{"formula": "Ca2MnSbO6", "sg": "No. 11", "xc": "HSE06 hybrid DFT", "max. abs. magnetic moment per Mn atom (within atomic spheres) [μ_B]": 3.38}
{"formula": "MnAu5Zn4", "sg": "No. 123", "xc": "r2SCAN meta-GGA", "R at λ = 450 nm [%]": 60, "R at λ = 550 nm [%]": 63, "R at λ = 633 nm [%]": 75, "R at λ = 650 nm [%]": 78}
{"formula": "C15H14F2N2O", "sg": "No. 18", "xc": "r2SCAN+rVV10", "N 2p orbital occupancy per atom": 3.8, "occupied N 2p band centre relative to the VBM [eV]": -4.82, "F 2p orbital occupancy per atom": 5.3, "occupied F 2p band centre relative to the VBM [eV]": -5.77}
{"formula": "ScCu6Au6", "sg": "No. 71", "xc": "r2SCAN meta-GGA", "V_zz at the Sc nucleus [×10²¹ V/m²]": 1.42, "Sc-site field-gradient asymmetry parameter": 0.13, "Sc quadrupolar coupling constant C_Q (absolute value) [MHz]": 7.57, "highest NQR transition frequency for Sc [MHz]": 1.62}
{"formula": "Ti6Ge2Si", "sg": "No. 189", "xc": "r2SCAN meta-GGA", "K_0 [GPa]": 142}
{"formula": "Zr2TaSe6", "sg": "No. 12", "xc": "r2SCAN+rVV10", "11 component of the elastic stiffness tensor in Voigt notation [GPa]": 43.6, "12 component of the elastic stiffness tensor in Voigt notation [GPa]": 17.8, "13 component of the elastic stiffness tensor in Voigt notation [GPa]": 39.3, "22 component of the elastic stiffness tensor in Voigt notation [GPa]": 124, "23 component of the elastic stiffness tensor in Voigt notation [GPa]": 18.7, "33 component of the elastic stiffness tensor in Voigt notation [GPa]": 62.1}
{"formula": "CH2N4", "sg": "P1", "xc": "r2SCAN+D3(BJ)", "average volume per atom [A^3/atom]": 10.2}
{"formula": "NaYSiO4", "sg": "No. 62", "xc": "r2SCAN meta-GGA", "c_v at 298 K [J g⁻¹ K⁻¹]": 0.616}
{"formula": "Mn3CrSe8", "sg": "No. 166", "xc": "r2SCAN+rVV10", "ρλ figure of merit along the worst transport axis [×10⁻¹⁶ Ω m²]": 80.6, "spin polarization of the current [%]": 51}
{"formula": "GaAlB2As4", "sg": "Pm", "xc": "HSE06 hybrid DFT", "E_f [eV/atom]": -0.08}
{"formula": "PtAgCu2", "sg": "P2/m", "xc": "r2SCAN meta-GGA", "D(E) averaged from about 0.2 eV below to about 0.2 eV above E_F [states/eV per atom]": 0.320, "average v_F [10⁵ m/s]": 7.744, "isotropically averaged Drude plasma energy [eV]": 6.492, "ρ_0λ averaged over transport directions [10⁻¹⁶ Ω m²]": 10.24}
{"formula": "non-crystalline Al29Hf9.1Si3.3O38.6N19.9", "xc": "r2SCAN+rVV10", "remark": "a learned potential made the glass; this method failed its lab check; its conductivities tend to be low", "vibrational thermal conductivity at 600 K in the Allen–Feldman model [W m⁻¹ K⁻¹]": 1.29}
{"formula": "chalcopyrite Ga2AsP", "sg": "I-42d", "case": "Ga vacancy, in the growth that favours it most", "xc": "r2SCAN with HSE06 band edges", "remark": "further charges may be stable", "formation energy at the VBM for charge state +1 [eV]": 2.70, "formation energy at the VBM for charge state 0 [eV]": 3.54, "formation energy at the VBM for charge state -1 [eV]": 3.85, "formation energy at the VBM for charge state -2 [eV]": 4.58, "formation energy at the VBM for charge state -3 [eV]": 5.51}
{"formula": "Cs2TlBr3", "sg": "No. 12", "xc": "r2SCAN+rVV10 shifted to the HSE06 gap", "absorption threshold for vertical transitions at α = 1 μm⁻¹ [eV]": 4.74, "calculated absorption onset energy minus bandgap [eV]": 0.16, "absorption threshold for vertical transitions at α = 10 μm⁻¹ [eV]": 5.11, "α_direct at λ = 589 nm [per μm]": 0.00, "ideal solar cell efficiency η (thickness L = 0.5 μm, direct absorption) [%]": 0.0}
{"formula": "Sr2PbO4-type Mn2GeO4", "xc": "PBEsol+DMFT", "remark": "not the ground state", "maximum long-time d-shell magnetic moment in the paramagnetic phase [μ_B]": 4.841, "instantaneous d-shell moment (maximum over sites) [μ_B]": 4.857}
{"formula": "CdPd2(PO4)2", "sg": "No. 70", "xc": "r2SCAN shifted to the HSE06 gap", "real part of the refractive index for E ∥ a at 589 nm": 2.07, "refractive index at 589 nm for light polarized along b": 1.95, "refractive index along the c axis at 589 nm": 2.03}
{"formula": "Cu3In2", "sg": "No. 12", "xc": "r2SCAN meta-GGA", "E_f [eV/atom]": 0.06}
{"formula": "Sc2IBr2", "sg": "No. 12", "xc": "r2SCAN+rVV10 shifted to the HSE06 gap", "calculated absorption onset energy minus bandgap [eV]": 0.22, "absorption threshold for vertical transitions at α = 10 μm⁻¹ [eV]": 1.50, "α_direct at λ = 589 nm [per μm]": 18, "ideal solar cell efficiency η (thickness L = 0.5 μm, direct absorption) [%]": 24.8}
{"formula": "Bi2InCrO6", "sg": "No. 14", "xc": "r2SCAN+U", "magnetic Curie temperature [K]": 6.8, "T_MF [K]": 9.9, "Curie–Weiss temperature [K]": 9.9, "energy width of the spin-wave spectrum [meV]": 3.1, "quadratic spin-wave dispersion coefficient [meV Å²]": 5.5, "exchange stiffness constant [pJ/m]": 0.05}
{"formula": "BiNbO4", "sg": "Pnna", "xc": "r2SCAN meta-GGA", "optical dielectric constant": 5.55, "n": 2.36, "birefringence Δn": 0.081, "sub-gap reflectivity R": 0.163, "clamped-ion polarisability [Å³ per formula unit]": 12.1, "maximum polar-mode LO frequency ω_LO [cm⁻¹]": 789}
{"formula": "Na2MoOBr5", "sg": "No. 107", "xc": "MACE-MPA-0 (machine-learned potential)", "remark": "not the ground state", "average volume per atom [A^3/atom]": 32.6}
{"formula": "Al2SnO4", "sg": "No. 40", "xc": "r2SCAN meta-GGA", "maximum polar-mode LO frequency ω_LO [cm⁻¹]": 994}
{"formula": "SrCuScSe3", "sg": "No. 11", "xc": "r2SCAN meta-GGA", "bulk modulus divided by modulus of rigidity": 1.74, "longitudinal sound velocity [km/s]": 4.35, "transverse wave speed c_T [km/s]": 2.48, "average sound velocity [km/s]": 2.76, "T_D [K]": 286, "κ_L,min [W m⁻¹ K⁻¹]": 0.63}
{"formula": "SrRhSi3", "sg": "No. 107", "xc": "r2SCAN meta-GGA", "Rh 4d orbital occupancy per atom": 8.5, "centre of gravity of the occupied Rh 4d states with respect to the Fermi energy [eV]": -3.14, "Si 3p orbital occupancy per atom": 2.8, "centre of gravity of the occupied Si 3p states with respect to the Fermi energy [eV]": -3.46}